{"formula": "orthorhombic ScNiSn2", "sg": "Cmcm", "xc": "r²SCAN", "mean Bader charge (Sc) [e]": 1.54, "mean Bader charge (Ni) [e]": -0.80, "mean Bader charge (Sn) [e]": -0.37}
{"formula": "orthorhombic Rb2AuNbS4", "sg": "Fddd", "xc": "r²SCAN+rVV10", "volume [Å³ per atom]": 28.4}
{"formula": "Fm-3m Ir(111) on P63/mmc Cr2AlC(0001)", "xc": "r²SCAN+rVV10", "work of separation [J/m²]": 6.77, "shortest distance across [Å]": 2.62, "contact potential [eV]": 0.808}
{"formula": "monoclinic Ag3CuCl8", "sg": "C2/m", "xc": "r²SCAN+U+rVV10", "field gradient Vzz (Cu) [×10²¹ V/m²]": -13.1, "field gradient's asymmetry (Cu)": 0.02, "quadrupole coupling size (Cu) [MHz]": 69.5, "highest NQR line (Cu) [MHz]": 34.7}